Computed values

* Ge2MgNi3 (P6_3/mmc): HSE theoretical VBM–CBM gap 0.00 eV
* NiAs-type MgS (P6_3/mmc): HSE06+D3 theoretical VBM–CBM gap 4.56 eV
* Br6TiZn (R-3): GGA-PBEsol theoretical VBM–CBM gap 1.04 eV
* Tb3Rh2Cd3 (P-62m): r²SCAN (remark: 4f levels left out) theoretical VBM–CBM gap 0.00 eV
* CuInAl2Ga2O8 (Imm2): r²SCAN theoretical VBM–CBM gap 0.24 eV
* As2Cs2In2O (C2/m): r²SCAN+rVV10 theoretical VBM–CBM gap 1.41 eV
* C15 Cr2Zr: SG4 theoretical VBM–CBM gap 0.00 eV
* BaAg8Te6 (R-3): HSE theoretical VBM–CBM gap 0.00 eV
* AuIr2Mg6 (P-3m1): GGA-PBEsol theoretical VBM–CBM gap 0.00 eV
* LaIrSb (P63/mmc), on the lattice of LaNiSb: HSE theoretical VBM–CBM gap 0.00 eV
* BaBi2CaI2O4 (Amm2): rSCAN theoretical VBM–CBM gap 3.29 eV
* Ga4Ni5Y2 (Fmmm): r²SCAN theoretical VBM–CBM gap 0.00 eV